{"compound": "Co2Ir2Sb4TeSe3", "space_group": "P1", "method": "SOGGA", "heat of formation [eV per atom]": -0.4}
{"compound": "SnVO(PO4)", "space_group": "P-1", "method": "r²SCAN+U", "ρ [g/cm3]": 4.60, "energy above the convex hull of competing phases [meV atom⁻¹]": -3}
{"compound": "Sc2Mn4Ni3C3 (scandium manganese nickel carbide)", "space_group": "C2/c", "method": "r2SCAN", "zz component of the Sc electric-field-gradient tensor in its principal axis system [×10²¹ V/m²]": 1.71, "EFG asymmetry parameter η at the Sc site": 0.88, "Sc NQCC (absolute value) [MHz]": 9.10, "highest Sc NQR frequency [MHz]": 1.79}
{"compound": "Ti4TaIr intermetallic", "space_group": "C2/m", "method": "r2SCAN", "3d orbital population per Ti atom (occupied states)": 2.9, "mean energy of the filled titanium 3d states measured from the Fermi level [eV]": -1.55, "5d orbital population per Ta atom (occupied states)": 4.2, "mean energy of the filled tantalum 5d states measured from the Fermi level [eV]": -1.90, "5d orbital population per Ir atom (occupied states)": 7.9, "mean energy of the filled iridium 5d states measured from the Fermi level [eV]": -3.70}
{"compound": "NaAlGe (sodium aluminum germanide)", "space_group": "P4/nmm", "system": "conduction electrons", "method": "HSE06 + spin-orbit coupling", "Seebeck coefficient at 900 K and a carrier concentration of 1e+18 cm⁻³ [uV/K]": 53, "Seebeck coefficient at 900 K and a carrier concentration of 1e+19 cm⁻³ [uV/K]": 51, "Seebeck coefficient at 900 K and a carrier concentration of 1e+20 cm⁻³ [uV/K]": 38, "Seebeck coefficient at 900 K and a carrier concentration of 1e+21 cm⁻³ [uV/K]": -72}
{"compound": "Ru2Co3NiAl6 intermetallic", "space_group": "Pmmm", "system": "neutral Ni-on-Al antisite defect (next to 6 Al, 4 Co, 2 Ni and 2 Ru), 24-site supercell", "method": "HSE06", "average DOS within approximately ±0.4 eV of the Fermi level [states/eV per atom]": 0.279, "spin polarisation of the electronic states near the Fermi level [%]": -11.73, "net spin magnetization integrated over the cell [μB]": 6.414, "highest spin magnetic moment among all atomic sites [μB]": 1.355}
{"compound": "KNaSb2O4", "space_group": "C2", "method": "r2SCAN", "conduction-band effective mass [m_e]": 0.72}
{"compound": "PbEuF7 (lead europium fluoride)", "space_group": "P2_1", "method": "r2SCAN", "NN Pb–F separation [Å]": 2.06, "NN Eu–F separation [Å]": 2.22}
{"compound": "Rb3Cu3P2 (rubidium copper phosphide)", "space_group": "R-3m", "method": "r²SCAN+rVV10", "heat of formation [eV per atom]": -0.4}
{"compound": "Hf3TaNi2 intermetallic", "space_group": "Fmm2", "method": "HSEsol", "computed VBM–CBM gap [eV]": 0.0}
{"compound": "CoHPO4·H2O", "space_group": "R-3", "method": "r²SCAN+U", "Curie-Weiss temperature θCW [K]": -7.0}
{"compound": "TaS2IBr", "space_group": "P-1", "method": "rVV10", "min. optical phonon freq. at Γ (imag. as negative) [1/cm]": 60.94}
{"compound": "Ca2MnGeO6", "space_group": "P2_1/c", "method": "r²SCAN+U", "avg. on-site spring constant k of Ca [N/m]": 139, "avg. on-site spring constant k of Mn [N/m]": 416, "avg. on-site spring constant k of Ge [N/m]": 362, "avg. on-site spring constant k of O [N/m]": 204}
{"compound": "LiAgBiAsO6", "space_group": "R3", "method": "sX-LDA", "conduction-band effective mass [m_e]": 0.39}
{"compound": "C7H8BNO2", "space_group": "P212121", "system": "(010) surface, ending in H (out of H2N) over 2 H (out of H2O), C (out of CH), C2H (out of C3H2), O, CH (out of C3H2), H (out of CH), 2 C, B, H, O (out of H2O), HN (out of H2N) and C", "method": "r²SCAN+rVV10", "surface formation energy [J m-2]": 0.2}
{"compound": "Co2HfGe2 (cobalt hafnium germanide)", "space_group": "I4/mmm", "method": "PBEsol", "cell volume per atom [A^3/atom]": 14}
{"compound": "SrTiN2", "space_group": "P4/nmm", "system": "Al on Ti's site, in the growth that favours it most", "method": "r²SCAN with HSE06 band edges", "remark": "further charges may be stable", "formation energy in the +1 charge state with the Fermi level at the valence band maximum [eV]": 2.40, "formation energy in the 0 charge state with the Fermi level at the valence band maximum [eV]": 1.74, "formation energy in the -1 charge state with the Fermi level at the valence band maximum [eV]": 2.23}
{"compound": "TiPdAl intermetallic", "space_group": "P6_3/mmc", "method": "r2SCAN", "ρ0 × λ (∥ c) [10⁻¹⁶ Ω m²]": 4.925}
{"compound": "FePtSe (iron platinum selenide)", "space_group": "P-3m1", "system": "with the lattice vectors of FeNiSe", "method": "HSE06+D3(BJ)", "computed VBM–CBM gap [eV]": 0.0}
{"compound": "C5H15Cl2NPW", "space_group": "P-1", "method": "r²SCAN+rVV10", "elastic tensor component C11 [GPa]": 23.5, "elastic tensor component C12 [GPa]": 6.6, "elastic tensor component C13 [GPa]": 4.0, "elastic tensor component C22 [GPa]": 26.6, "elastic tensor component C23 [GPa]": 6.5, "elastic tensor component C33 [GPa]": 21.9}
{"compound": "SrY2Si3O10", "space_group": "P-1", "system": "Mg on the Y site, Wyckoff site 2i, x = 0.34, y = 0.24, z = 0.69", "method": "r²SCAN with HSE06 band edges", "remark": "further charges may be stable", "PL FWHM (300 K, electron capture, initial charge 0) [eV]": 0.79}
{"compound": "ZnGeN2", "space_group": "Pmc2_1", "measured": "ZnGeN2 (Pna21): band gap 3.4 eV (vapor-liquid-solid grown, photoluminescence)", "method": "evGW0 from r²SCAN", "Eg^dir (evGW₀) [eV]": 3.14}
{"compound": "La5Co2Al2 intermetallic", "space_group": "Pbam", "method": "r2SCAN", "compression modulus [GPa]": 49}
{"compound": "SnIn2GeP4", "space_group": "Fmm2", "system": "(001)-plane biaxial strain: +3%", "method": "r2SCAN", "cell volume per atom [A^3/atom]": 24}
{"compound": "MgTi4GaN2 (magnesium titanium gallium nitride)", "space_group": "P-6m2", "method": "r2SCAN", "interband ε2 at 0.5 eV": 60, "interband ε2 at 0.75 eV": 48, "interband ε2 at 1 eV": 41, "interband ε2 at 1.25 eV": 27, "interband ε2 at 1.5 eV": 21, "interband ε2 at 2 eV": 18}
{"compound": "K2GaAlS4 (potassium gallium aluminum sulfide)", "space_group": "I-4", "method": "the RPA on formation and cohesion (on r²SCAN's orbitals)", "random-phase-approximation (RPA) formation energy [eV per atom]": -1.37}
{"compound": "CsYVCl6 (cesium yttrium vanadium chloride)", "space_group": "P312", "method": "r²SCAN+U+rVV10", "μ0M [T]": 0.12}
{"compound": "ZrPd4Sb (zirconium palladium antimonide)", "space_group": "Cmmm", "method": "r2SCAN", "density of electronic states at εF [per eV per atom]": 0.37}
{"compound": "CoPd7 intermetallic", "space_group": "I4/mmm", "system": "(101)-oriented surface, outermost layer Pd, subsurface Co", "method": "r2SCAN", "workfunction [eV]": 4.7}
{"compound": "Re(0001)/Sr-terminated SrHfO3(101) (orthorhombic perovskite structure) stack", "method": "r²SCAN+rVV10", "interfacial spacing d [Å]": 2.63}
{"compound": "TiTaCu2Si4", "space_group": "P4mm", "method": "r2SCAN", "Ta NQCC (absolute value) [MHz]": 483, "highest Ta NQR frequency [MHz]": 104, "zz component of the Cu electric-field-gradient tensor in its principal axis system [×10²¹ V/m²]": 1.53, "EFG asymmetry parameter η at the Cu site": 0.21, "Cu NQCC (absolute value) [MHz]": 8.12, "highest Cu NQR frequency [MHz]": 4.09}
{"compound": "MgTiPdIn intermetallic", "space_group": "P4mm", "system": "neutral vacant Mg site, 32-site supercell", "method": "N12", "average DOS within approximately ±0.4 eV of the Fermi level [states/eV per atom]": 0.853}